- cubic perovskite cesium calcium bromide (CsCaBr3) in Pm-3m, temperature: 300: self-consistent phonons (a learned potential corrected by PBEsol, on DFT's structure as the potential relaxed it when warm) SCPH phonon free energy at 300 K using a machine-learned potential corrected to PBEsol -88.1 meV per atom, phonon entropy Sph (300 K, SCPH, PBEsol-corrected machine-learning force field) 261.5 J/(mol K), lowest dynamically stable temperature from SCPH with a PBEsol-corrected potential 310 K
- A15 AuTa3 in Pm-3n: PBEsol lowest optical phonon frequency at Γ (imaginary shown as negative) 78.06 cm^-1, mean linear expansion coefficient α at 300 K 7.294 ppm/°C, mode-averaged Grüneisen parameter at T = 300 K 2.007, Cp(300 K) 101.68 J/(mol K), absolute entropy at 298.15 K 169.24 J/(mol K)